Ni(BrO3)2 (P21/c); r2SCAN+U; unit cell volume 250.9 Å³; number of atoms in the cell 18; volume per atom 13.94 Å³
Bi6 Ga1 In8 (#148); r2SCAN+rVV10; unit-cell volume (hexagonal axes) 1410 Å³; number of formula units Z 3